Q: What does r2SCAN with HSE06 band edges give for Y vacancy in LaY3O6 (C2) (site 4c at 0.25 0.03 0.53)?
A: The (3+/2+) level relative to the valence band maximum is 0.71 eV, the (3+/2+) level's depth below the conduction band minimum is 4.48 eV, the (2-/3-) level relative to the valence band maximum is 1.70 eV and the (2-/3-) level's depth below the conduction band minimum is 3.49 eV.

Task: estimate the DFT (r2SCAN) result for strontium dialuminate (Pmn21).
Answer: average second-order on-site IFC of Sr atoms 66 N/m, average second-order on-site IFC of Al atoms 476 N/m and average second-order on-site IFC of O atoms 296 N/m

Q: What does DFT (PBEsol) give for InCu2Sn4 (R-3m) ((11-20) in-plane biaxial strain of +1%)?
A: The D(E) averaged from about 0.2 eV below to about 0.2 eV above EF is 0.396 states/eV per atom, the strain energy per atom is 0.987 meV atom⁻¹ and the average of the two in-plane principal stresses (tension taken as positive) is 0.751 GPa.

Task: estimate the DFT (r2SCAN) result for TiNbAu (P21/m).
Answer: formation energy per atom -0.3 eV per atom

Q: What does DFT (r2SCAN) give for SrMg3(CO3)4 (R32)?
A: The gravimetric heat capacity at constant volume (298 K) is 0.762 J/(g K).

Task: estimate the r2SCAN+rVV10 result for ordered YTe0.5S0.5 (R-3m).
Answer: volume per atom 25 A^3/atom

Task: estimate the r2SCAN with HSE06 band edges result for N on O's site in BaLa2ZnO5 (I4/mcm) (site 16l at 0.15 0.65 0.37) (remark: further charges may be stable).
Answer: N_unpaired (q = +3) 2, N_unpaired (q = +2) 1, N_unpaired (q = 0) 1 and N_unpaired (q = -1) 0.00

Task: estimate the HSE06+SOC result for electrons as charge carriers in TlAgV2O6 (C2/c) (remark: The electrons are so heavy that they may hop rather than move in bands, which the calculation assumes).
Answer: largest ratio of power factor to scattering time at 300 K 8.1 ×10¹⁰ W/(m K² s), largest ratio of power factor to scattering time at 600 K 9.6 ×10¹⁰ W/(m K² s) and largest ratio of power factor to scattering time at 900 K 11 ×10¹⁰ W/(m K² s)

Task: estimate the r2SCAN+rVV10 with dielectric-dependent hybrid r2SCAN band edges result for F-43m CdSe(110) on I-42d CuInTe2(110).
Answer: VBO (CdSe − CuInTe2) -1.33 eV

Task: estimate the r2SCAN+U+rVV10 result for K2Mn3Br2Cl6 (R-3m).
Answer: largest sphere-integrated spin magnetic moment 4.50 μB

Q: What does DFT (r2SCAN) give for ErCuAl (P-62m)?
A: The Vzz(Al) is 0.60 ×10²¹ V/m², the η of the EFG at Al is 0.00, the absolute value of eQV_zz/h at the aluminum nucleus is 2.13 MHz and the highest Al NQR frequency is 0.640 MHz.

Q: What does r2SCAN with HSE06 band edges give for a fluorine-on-oxygen substitution (F_O) in MgPdPt2O6 (Cmmm) (4j site at (0, 0.15, 0.5)) (remark: further charges may be stable)?
A: The (1+/0) level relative to the valence band maximum is 1.37 eV and the (1+/0) level's depth below the conduction band minimum is 0.80 eV.

Q: What does DFT (r2SCAN) give for Zr7As2P2 (Imm2)?
A: The unscreened Drude ħω_p is 2.40 eV, the smallest eigenvalue of the unscreened plasma frequency tensor is 1.70 eV, the lowest volume plasmon energy Ep is 18.25 eV, the solar-weighted absorptance of an optically thick sample is 48 %, the visible light transmittance of a 10 nm film is 30 % and the hyperbolic bandwidth is 0.00 eV.

Task: estimate the DFT (r2SCAN) result for KLi6TaO6 (R-3m).
Answer: one-dimensional rms displacement of K atoms at 0 K 0.061 angstrom, one-dimensional rms displacement of Li atoms at 0 K 0.076 angstrom, one-dimensional rms displacement of Ta atoms at 0 K 0.028 angstrom and one-dimensional rms displacement of O atoms at 0 K 0.055 angstrom

Q: What does r2SCAN+rVV10 give for a-Al0.41Ca0.27Ge0.21Si0.11O1.525 (remark: a learned potential made the glass)?
A: The density is 3.300 g/cm³, the Young's modulus of elasticity is 92.675 GPa, the average cation coordination number is 4.851, the average bond distance is 1.999 angstrom and the per-atom formation energy is -2.909 eV per atom.

Q: What does DFT (r2SCAN) give for ordered Ge0.25Si0.75 (P3m1) (under 2 GPa pressure) (remark: doubtful: two programs disagree under PBEsol)?
A: The c-axis phonon thermal conductivity κph at T = 300 K is 62.16 W m⁻¹ K⁻¹.
In experiments on Ge0.25Si0.75 (alloy, amorphous), the thermal conductivity is 0.76 W/(m K) (298 K, sputtered film, out-of-plane).

Task: estimate the HSE06+SOC result for holes in YCu2InO4 (P-3m1).
Answer: thermoelectric power (TEP) at 900 K with doping of 1e+18 per cubic centimetre 873 μV/K, thermoelectric power (TEP) at 900 K with doping of 1e+19 per cubic centimetre 675 μV/K, thermoelectric power (TEP) at 900 K with doping of 1e+20 per cubic centimetre 476 μV/K and thermoelectric power (TEP) at 900 K with doping of 1e+21 per cubic centimetre 278 μV/K

Q: What does r2SCAN+rVV10 give for amorphous Hf95Zr5 oxide (remark: a learned potential made the glass)?
A: The optical relative permittivity ε_opt is 4.43 and the total static dielectric constant is 20.2.

Task: estimate the DFT (r2SCAN) result for Ca4AcO(BO3)3 (Cm).
Answer: E_hull 22 meV atom⁻¹, cohesive energy 6.47 eV per atom, density 4.04 g/cm³ and E_form (SOC) -3.198 eV per atom

Task: estimate the rSCAN result for Li2RhO2F (P-3m1) (remark: doubtful: it includes the strain energy of another functional's geometry).
Answer: formation energy per atom -1.9 eV per atom

Q: What does r2SCAN+rVV10 give for NaDySe2 (R-3m) (absolute temperature 600 K)?
A: The median vg of heat-carrying phonons along the direction of lowest κ is 1.2 km s⁻¹ and the median heat-carrier lifetime in the least thermally conductive direction is 5.8 ps.

Q: What does DFT (r2SCAN) give for LiGdOS (P4/nmm)?
A: The E_hull is 41 meV atom⁻¹, the cohesive energy is 5.51 eV per atom and the density is 5.50 g/cm³.

Task: estimate the hybrid DFT (HSE06) result for SrNi3Pd4O12 (Im-3).
Answer: calculated smallest direct gap 0.73 eV

Task: estimate the r2SCAN+U result for MnPO4·H2O (C2/c).
Answer: energy separation to the next valence band of the same spin 0.00 eV